Calculated properties

formula & space group & system & functional & remark & result \\
\hline
LaScGa & Cmcm & - & r²SCAN & - & ⟨q$_{Bader}$⟩(La) 1.08 e; ⟨q$_{Bader}$⟩(Sc) 1.07 e; ⟨q$_{Bader}$⟩(Ga) -2.15 e \\
PtAg$_{3}$ & Pm$\bar{3}$m & - & r²SCAN & - & compression modulus 137 GPa \\
C$_{12}$H$_{10}$MnN$_{4}$O$_{10}$ & C2/c & - & r2SCAN+rVV10 shifted to the HSE06 gap & - & refractive index extrapolated to infinite wavelength 1.74; high-frequency dielectric constant ε$_{∞}$ 3.04; refractive index at 589 nm 1.78; long-wavelength refractive-index anisotropy 0.180; double refraction for 589 nm light 0.199; Abbe number 26 \\
PtAlIn & P4/nmm & 1 + 1 superlattice & SevenNet-l3i5 (machine-learned potential) & - & V/N 20 Å3/atom \\
Ti$_{6}$PtSb$_{2}$ & P$\bar{6}$2m & - & r²SCAN & - & Ti 3d PDOS per atom integrated over occupied states 3.0; occupied Ti 3d band centre relative to E$_{F}$ -1.53 eV; Pt 5d PDOS per atom integrated over occupied states 8.7; occupied Pt 5d band centre relative to E$_{F}$ -4.55 eV; Sb 5s PDOS per atom integrated over occupied states 1.5; occupied Sb 5s band centre relative to E$_{F}$ -10.49 eV \\
InGa$_{3}$Al$_{2}$As$_{2}$Sb$_{4}$ & P1 & -1% uniaxial strain along [010] & MACE-MPA-0 (machine-learned potential) & - & V/N 28 Å3/atom \\
amorphous germanium-tellurium-selenium (33 at.% Ge, 14 at.% Te and 53 at.% Se) & - & - & r2SCAN+rVV10 & a learned potential made the glass; this method failed its lab check; its conductivities tend to be low & κ$_{AF}$ at 100 K 0.131 W/m-K; κ$_{AF}$ at 150 K 0.140 W/m-K; κ$_{AF}$ at 200 K 0.144 W/m-K; κ$_{AF}$ at 250 K 0.146 W/m-K; κ$_{AF}$ at 400 K 0.149 W/m-K; κ$_{AF}$ at 500 K 0.149 W/m-K \\
ZnInPS & R3m & - & r²SCAN & - & static dielectric constant κ 11 \\
Ni$_{5}$CuSb$_{2}$ & R$\bar{3}$m & - & HSE06 & - & theoretical band-gap energy 0.0 eV \\
Bi4CdS7 & Cm & - & HSE06 & - & theoretical band-gap energy 1.7 eV \\
aluminum tantalate (AlTaO$_{4}$) & C2/m & - & HSE06 with spin-orbit coupling where it matters, over all directions & - & electron effective mass 1.31 m_e \\
CeMnSi & P4/nmm & - & r²SCAN & - & main component V$_{zz}$ of the EFG tensor at Mn -0.51 ×10²¹ V/m²; manganese electric field gradient (EFG) asymmetry parameter 0.57; abs(C$_{Q}$) for Mn 4.11 MHz; maximum manganese nuclear quadrupole resonance (NQR) frequency 1.17 MHz; main component V$_{zz}$ of the EFG tensor at Si 0.93 ×10²¹ V/m²; silicon electric field gradient (EFG) asymmetry parameter 0.05 \\
amorphous gallium-indium-selenium (13 at.% Ga, 8 at.% In and 79 at.% Se) & - & - & r2SCAN+rVV10 & a learned potential made the glass; its conductivities tend to be high & Cahill minimum lattice thermal conductivity at 300 K 0.29 W/m-K; Cahill–Pohl κ$_{min}$(T → ∞) 0.29 W/m-K; longitudinal sound velocity 2.38 km/s; transverse acoustic velocity 1.29 km/s \\
ordered Ga$_{0.625}$Al$_{0.375}$Sb & Amm2 & - & TPSS & doubtful: it includes the strain energy of another functional's geometry & enthalpy of formation -0.1 eV/atom \\
Pb4Cd2TeSSe4 & C2 & +0.8% biaxial strain in the (100) plane & PBEsol & - & energy relative to the unstrained structure 0.674 meV/atom; average of the two in-plane principal stresses (tension taken as positive) 0.551 GPa \\
TaAlGe & Fdd2 & - & r²SCAN & - & V/N 16 Å3/atom \\
Tl3Pb2US6 & C2/m & - & r2SCAN+rVV10 & - & convex hull distance ΔE$_{hull}$ 0.0 meV/atom; cohesive energy per atom 4.06 eV/atom; mass per unit volume 7.41 g/cm³; spin-orbit-corrected formation energy per atom -0.840 eV/atom \\
Cs$_{2}$Rb$_{2}$V$_{2}$O$_{7}$ & C2/m & - & r2SCAN shifted to the HSE06 gap & - & refractive index extrapolated to infinite wavelength 1.77; high-frequency dielectric constant ε$_{∞}$ 3.14; refractive index at 589 nm 1.81; long-wavelength refractive-index anisotropy 0.091; double refraction for 589 nm light 0.097; Abbe number 32 \\
Na$_{2}$AgP & Cmcm & - & AMSET without the carriers' screening of phonons (r2SCAN's bands fitted to HSE06's, with spin-orbit coupling) & - & AMSET electron drift mobility at T = 600 K 44 cm² V⁻¹ s⁻¹; n-type PF_max at 600 K calculated with AMSET 11.5 μW/(cm K²); S (AMSET, n$_{e}$ = 10¹⁹ cm⁻³, T = 600 K) -313 uV/K; maximum figure of merit zT under electron doping at 600 K using an assumed lattice thermal conductivity 0.48; electron drift mobility along the second-best axis at T = 600 K from AMSET 17 cm² V⁻¹ s⁻¹; Fröhlich scattering rate for electrons in the pristine material at 600 K 133.2 per ps \\
Hf2Pd2Al & P4/mbm & - & r²SCAN & - & theoretical E$_{g}$ (with SOC) 0.00 eV \\
strontium pyrotantalate (010) covered by calcium fluoride (110) & - & - & r2SCAN+rVV10 & - & work of separation per unit area 1.51 J/m^2; shortest nearest-neighbor distance across the interface 2.47 Å; interfacial dipole shift -1.01 eV \\
NiSc$_{3}$I$_{3}$ & P2$_{1}$/m & - & r2SCAN+rVV10 & - & V/N 28 Å3/atom \\
film of rhodium monotelluride (10$\bar{1}$0) on rhombohedral barium titanate (11$\bar{2}$0), coincidence cell 2 & - & - & r2SCAN+rVV10 with HSE06 band edges & this method failed a lab check: a barrier's change between two metals on one substrate & Schottky barrier height for electrons 1.30 eV; Schottky barrier height for holes 2.37 eV \\
La$_{5}$Sb$_{3}$Br & P6$_{3}$/mcm & - & r2SCAN+rVV10 & metallic, and in good metals electrons carry most of the heat & electronic part of the thermal conductivity (WF law, r2SCAN, 300 K) 9.4 W/m-K; ratio of bulk to shear moduli (K/G) 1.67; speed of longitudinal sound waves 4.04 km/s; transverse sound velocity 2.33 km/s; Debye velocity 2.59 km/s; Debye temperature 247 K; amorphous limit of the lattice thermal conductivity 0.50 W/m-K \\
Ba$_{3}$Sr$_{2}$CaTe$_{6}$ & C2/m & - & r2SCAN+SOC & - & Seebeck coefficient at zero doping and T = 900 K -301 uV/K \\
manganese bismuth telluride (Bi$_{2}$MnTe$_{4}$) & R$\bar{3}$m & - & r2SCAN+rVV10 & - & cohesive energy (E$_{c}$) 2.99 eV/atom \\
Ti2Fe3Si & P63/mmc & double counting: fixed, bands: pbesol, kelvin: 600 & PBEsol+DMFT at 600 K with a fixed double counting, paramagnetic & - & paramagnetic DMFT band gap 0.0 eV; DMFT quasiparticle mass enhancement m*/m$_{b}$ 2.22; Sommerfeld coefficient γ per formula unit from DMFT 79.7 mJ/(mol K²); largest PM-state long-lived site magnetic moment along one axis calculated with DMFT 0.89 μ_B; maximum DMFT instantaneous local moment √⟨m_z²⟩ 1.94 μ_B \\
SrLaCu$_{4}$ & Pmmm & - & r²SCAN & - & real part of the dielectric function at 633 nm -8.4; dielectric loss factor ε″ at 633 nm wavelength 9.4 \\
La$_{8}$Ag$_{2}$Ga & C2/m & - & r²SCAN & - & real part of the dielectric function at 633 nm -12; dielectric loss factor ε″ at 633 nm wavelength 22 \\
K$_{3}$Cr$_{2}$P$_{3}$S$_{12}$ & P2$_{1}$/c & - & HSEsol & it relaxed far from the starting structure & enthalpy of formation -0.9 eV/atom \\
Ba2ZnBi2 & Ibam & holes & HSE06+SOC & - & maximum PF/τ at 300 K 2.8 ×10¹⁰ W/(m K² s); maximum PF/τ at 600 K 9.2 ×10¹⁰ W/(m K² s); maximum PF/τ at 900 K 16 ×10¹⁰ W/(m K² s) \\
Ba$_{2}$PdF$_{6}$(100) covered by silver gallium selenide (101) & - & - & r2SCAN+rVV10 & - & work of separation per unit area 0.656 J/m^2; shortest nearest-neighbor distance across the interface 1.93 Å; interfacial dipole shift 1.16 eV \\